Calculated properties

Calculations on an interstitial H atom neighboring Sb on a lattice site in c-silicon with hybrid DFT (HSE06) yield a magnetic moment (q = +2) of 0 μB and a magnetic moment (q = 0) of 0 μB.
Calculations on Al substituting for Sn in SnZnBaS4 in No. 43 (16b lattice site, (x, y, z) = (0.07, 0.38, 0.29), growth limit where this defect forms most easily) with r2SCAN+rVV10 with HSE06 band edges (remark: further charges may be stable) yield a defect formation enthalpy with the Fermi energy at midgap of 0.31 eV.
With r2SCAN+U, we obtain for Ni11O12 in No. 12 a modulus of rigidity of 96 GPa and a modulus of elasticity of 248 GPa.
With DFT (r2SCAN), we obtain for In2Sr2O5 in No. 12 (T/K = 300) a κL ∥ a (within one 100 nm grain) of 4.0 W m⁻¹ K⁻¹, an intragranular κ_lat along the b axis (grain size 100 nm) of 4.0 W m⁻¹ K⁻¹ and a grain-interior phonon thermal conductivity parallel to c at 100 nm grain size of 3.0 W m⁻¹ K⁻¹.
With DFT (PBEsol), we obtain for La8As4Sb3P in No. 139 a heat of formation of -1.40 eV atom⁻¹.
Calculations on ScZrF6 in Fm-3m with DFT (r2SCAN) yield a D(E) averaged from about 0.2 eV below to about 0.2 eV above EF of 0.616 states/eV per atom.
Calculations on Al6Ga12V in No. 148 with DFT (r2SCAN) yield a σ_abs/V for a small spherical nanoparticle in water at λ = 400–700 nm of 6.6 μm²/μm³ and a σ_abs/V for a small spherical nanoparticle in water at λ = 700–1350 nm of 2.1 μm²/μm³.
With DFT (r2SCAN), we obtain for Al3GaCo4 in No. 47 an elastic modulus c11 of 260 GPa, an elastic modulus c12 of 114 GPa, an elastic modulus c13 of 114 GPa, an elastic modulus c22 of 368 GPa, an elastic modulus c23 of 68.2 GPa and an elastic modulus c33 of 368 GPa.
With DFT (r2SCAN), we obtain for Ga2YGe2 in No. 164 an electronic density of states at the Fermi level N(EF) of 0.25 per eV per atom.
With PET-OMAD-S (machine-learned potential), we obtain for AuRu2Y3 in No. 123 a lowest zone-centre optic mode frequency (negative when imaginary) of 57.64 cm-1.
With r2SCAN+rVV10 shifted to the HSE06 gap, we obtain for PuSrRb2Br8 in No. 10 a refractive index n (λ → ∞) of 1.80, a high-frequency relative permittivity of 3.23, a 589 nm refractive index of 1.73, a double refraction at long wavelengths of 0.059, a birefringence at 589 nm of 0.193 and a photon energy hν at the 1 per micron onset of direct absorption of 1.76 eV.
Calculations on PdNbSi in No. 62 ((001) biaxial strain, ε∥ = +2%, ε⊥ = 0) with DFT (r2SCAN) yield a D(E) averaged from about 0.4 eV below to about 0.4 eV above EF of 0.538 states/eV per atom, an E_strain of 16.54 meV/atom and an average of the two in-plane principal stresses (tension taken as positive) of 8.369 GPa.
With r2SCAN+U, we obtain for Ni2InGeO6 in P1 a Ge quadrupolar coupling constant CQ (absolute value) of 20.3 MHz and a highest NQR transition frequency for Ge of 3.34 MHz.
With DFT (r2SCAN), we obtain for the (100) surface of Tc4MoSi3 in No. 63 a vacuum work function of 4.86 eV.
Calculations on a vacant Mg site in Mg2SrS3 in No. 164 with r2SCAN with HSE06 band edges (remark: further charges may be stable) yield an unpaired electron count at charge +4 of 0.00, an unpaired electron count at charge +2 of 0.00, an unpaired electron count at charge -1 of 1 and an unpaired electron count at charge -2 of 0.00.
With DFT (r2SCAN), we obtain for CmZr2F12 in No. 12 an electronic density of states at the Fermi level N(EF) of 0.35 per eV per atom.
With r2SCAN+rVV10, we obtain for Cs5Sb8 in No. 14 a distance to the convex hull of 2 meV/atom, a cohesive energy (E_coh) of 2.52 eV atom⁻¹, a ρ_calc of 4.77 g/cc and a formation energy per atom including spin-orbit coupling of -0.504 eV atom⁻¹.
With r2SCAN shifted to the HSE06 gap, we obtain for WPdBaO6 in No. 149 a refractive index n (λ → ∞) of 2.23, a high-frequency relative permittivity of 4.96, a 589 nm refractive index of 2.35, a double refraction at long wavelengths of 0.232, a birefringence at 589 nm of 0.288 and an Abbe number (νd) of 12.
Calculations on Ga4MnZnS8 in No. 5 (T/K = 600) with DFT (r2SCAN) yield a 50% quantile of the κL-weighted phonon frequency distribution of 47 cm-1 and a 90% quantile of the κL-weighted phonon frequency distribution of 83 cm-1.
With DFT (PBEsol), we obtain for Y2Zn in No. 123 a calculated band-gap energy of 0.00 eV.
With r2SCAN+U+rVV10, we obtain for ZnMn2WO6 in R3 a maximum atomic magnetic moment μ_max of 4.15 μB, a magnetization of 0.00 T and an energy of the lowest non-ferromagnetic order relative to the ferromagnetic state of -19 meV per magnetic atom.
Calculations on Sc2O3(100)/Mg3NF3(100) with r2SCAN+rVV10 with HSE06 band edges yield a VBM of Sc2O3 relative to Mg3NF3 of -1.48 eV and a CBM of Sc2O3 relative to Mg3NF3 of -1.27 eV.
With PET-OMat-S (machine-learned potential), we obtain for GaCd2KSe4 in No. 82 a lowest zone-centre optic mode frequency (negative when imaginary) of 29.47 cm-1.
With r2SCAN+rVV10 with HSE06 band edges, we obtain for TmAu(110) on top of Ge(110) (remark: this method failed a lab check: a barrier's change between two metals on one substrate; 4f levels left out) a Schottky barrier height for electrons of 0.719 eV and a Schottky barrier height for holes of -0.0481 eV.